DFT results

[MS0] cubic LiNbRhGa in #216: energy of formation = -0.62 eV/atom
[HSE06 + SOC] monoclinic Y2SnTe4 in #12, electrons: Seebeck coefficient at 300 K (doping 1e+18 per cm³) = -483 μV/K, Seebeck coefficient at 300 K (doping 1e+19 per cm³) = -292 μV/K, Seebeck coefficient at 300 K (doping 1e+20 per cm³) = -134 μV/K, Seebeck coefficient at 300 K (doping 1e+21 per cm³) = -27 μV/K
[DFT (r2SCAN)] monoclinic Au3Zn7 in #12: unscreened plasma energy of free electrons = 8.49 eV, least unscreened plasma energy over polarisations = 8.11 eV, lowest plasmon = 11.26 eV, plasmonic quality −ε1/ε2 at 633 nm = 1.4, sunlight absorbed by an opaque piece = 17 %, daylight through a 10 nm film = 20 %
[DFT (r2SCAN)] monoclinic TiAs2O7 in #14: elastic constant (C46) = 9.6 GPa
[r2SCAN+rVV10 shifted to the HSE06 gap] C16H14BrNO2S2 in P-1: refractive index at 589 nm (at 50° from c) = 1.77, refractive index at 589 nm (at 33° from b) = 1.96, refractive index at 589 nm (at 36° from a) = 2.06
[DFT (r2SCAN)] hexagonal Na6BeO4 in #186: nearest neighbours (Be–O) = 1.69 Å, nearest neighbours (Na–O) = 2.29 Å
[mBEEF] trigonal TaMoN2 in #164: calculated band gap = 0.00 eV
[DFT (r2SCAN)] tetragonal MgTiNi14 in #123: field gradient Vzz (Mg) = 0.12 ×10²¹ V/m², field gradient's asymmetry (Mg) = 0.00, quadrupole coupling size (Mg) = 0.579 MHz, highest NQR line (Mg) = 0.174 MHz, field gradient Vzz (Ti) = -1.03 ×10²¹ V/m², field gradient's asymmetry (Ti) = 0.00
[r2SCAN+rVV10] orthorhombic LaPTe in #62: bulk modulus = 54 GPa
[DFT (r2SCAN)] tetragonal Mg5Pd4Al4 in #87: plasma frequency = 4.31 eV, rms Fermi velocity = 7.44 ×10⁵ m/s, resistivity times mean free path = 20.8 ×10⁻¹⁶ Ω m², lowest plasma frequency = 3.60 eV, highest plasma frequency = 5.46 eV, resistivity times mean free path along best axis = 13.6 ×10⁻¹⁶ Ω m²
[DFT (r2SCAN)] Co60Fe29P11 amorphous alloy (remark: a learned potential made the glass): density = 8.06 g/cm³
[r2SCAN+rVV10] Ag2CuTeSe4 in I-4: mean Bader basin volume (Ag) = 23.2 Å³, mean Bader basin volume (Cu) = 14.9 Å³, mean Bader basin volume (Te) = 28.7 Å³, mean Bader basin volume (Se) = 29.2 Å³
[PBEsol+SOC] tetragonal MgMnSi in #129: density of states within about 0.2 eV of the Fermi level = 0.554 states/eV per atom, largest spin moment on one atom = 1.997 μB, largest orbital moment on one atom, in size = 0.024 μB
[r2SCAN+rVV10] triclinic C12H15F3N4O2Sn in #2: energy above hull = 226 meV/atom, cohesive energy = 4.73 eV/atom, density = 2.07 g/cm³, formation energy with spin-orbit coupling = -0.440 eV/atom
[DFT (LDA)] hexagonal ThRhSn in #189, neutral vacancy on the Th sublattice: change of the net moment by a vacancy = 0.00 μB
[hybrid DFT (HSE06)] Pb3Se2I2 in C2/m: calculated band gap = 1.72 eV
[r2SCAN + SOC] hexagonal BaZnGe in #194 (remark: The undoped crystal's own electrons and holes change the coefficient by 10 μV/K or more up to 10²¹ per cm³ at 300 K, up to 10²¹ at 600 K and up to 10²¹ at 900 K, and the second set's often at heavier doping and lower temperature too. Those values, of which some even have their sign reversed, hang on the overlap, and on giving electrons and holes the same relaxation time. r2SCAN can close a real gap. HSE06 gives these bands no gap): undoped conductivity over relaxation time (300 K) = 69 ×10¹⁸ per Ω m s, undoped conductivity over relaxation time (600 K) = 70 ×10¹⁸ per Ω m s, undoped conductivity over relaxation time (900 K) = 73 ×10¹⁸ per Ω m s
[G0W0 from r2SCAN (with r2SCAN's spin-orbit coupling added)] tetragonal TiSn2O6 in #136: calculated least direct gap by G0W0 with spin-orbit coupling = 3.97 eV, calculated excess of the least direct gap over the band gap by G0W0 with spin-orbit coupling = 0.00 eV
[DFT (r2SCAN)] La5Si3O13 in P63/m: mean Bader charge (La) = 2.12 e, mean Bader charge (Si) = 3.30 e, mean Bader charge (O) = -1.58 e
[DFT (r2SCAN)] Sc2ZrNbO in P4/mmm: wavelength (dip in reflectance) = 480 nm, reflectance (dip in reflectance) = 51 %
[DFT (r2SCAN)] trigonal Mg2LaAs2 in #164, +4.5% biaxial strain in the (0001) plane, other dimensions held: mean distance to the nearest neighbour = 2.834 Å, shortest distance from La to its first shell of neighbours = 3.247 Å, longest distance from La to its first shell of neighbours = 3.247 Å
[r2SCAN+rVV10] amorphous 38.8In2O3·50.7SnO2·10.4Al2O3 (remark: a learned potential made the glass): density = 6.280 g/cm³, Young's modulus = 111.788 GPa, mean coordination of the cations = 5.518, mean bond length = 2.086 Å, formation energy = -1.947 eV/atom
[DFT (r2SCAN)] trigonal Mn3Si2Te6 in #163: Curie temperature = 102 K, mean field temperature = 202 K, Curie Weiss temperature = -265 K, magnon bandwidth = 34 meV, spin wave stiffness = 82 meV Å², exchange stiffness = 0.55 pJ/m
[DFT (r2SCAN)] tetragonal SrScSi in #129: log moment slope with log volume = 0.18, hydrostatic bulk modulus = 45.2 GPa